{"formula": "KPd2H2", "sg": "No. 12", "xc": "r2SCAN meta-GGA", "total magnetic moment [μB/formula unit]": 0.00}